DFT results

r²SCAN+rVV10 with HSE06 band edges predicts that a substitutional Si impurity at the Sb site in orthorhombic antimony triselenide [Pnma] (growth environment most conducive to this defect, lattice site 4c (0.36, 0.25, 0.96)) has a formation energy with Fermi level in mid gap of 0.96 eV.
r²SCAN+rVV10 predicts that triclinic CuCeRbBr6 [P-1] has a states at the Fermi level of 1.06 per eV per atom.
r²SCAN + spin-orbit coupling gives p-type conduction in tetragonal lead diselenide (PbSe2) [I4/mcm] (remark: The undoped crystal's own electrons and holes change the coefficient by 10 μV/K or more up to 10²⁰ per cm³ at 300 K, up to 10²⁰ at 600 K and up to 10²⁰ at 900 K, and the second set's often at heavier doping and lower temperature too. Those values, of which some even have their sign reversed, hang on the overlap, and on giving electrons and holes the same relaxation time. r2SCAN can close a real gap. HSE06 gives these bands no gap) a highest power factor over relaxation time (300 K) of 9.4 ×10¹⁰ W/(m K² s), a highest power factor over relaxation time (600 K) of 23 ×10¹⁰ W/(m K² s) and a highest power factor over relaxation time (900 K) of 37 ×10¹⁰ W/(m K² s).
DFT-r2SCAN predicts that trigonal Sn3Cu5Ni4 [P3m1] has a lattice constant a of 4.223 Å, a lattice constant c of 10.33 Å, a density of 9.456 g/cm³, a mean distance to the nearest neighbour of 2.559 Å, a shortest distance from Cu to its first shell of neighbours of 2.541 Å and a longest distance from Cu to its first shell of neighbours of 2.956 Å.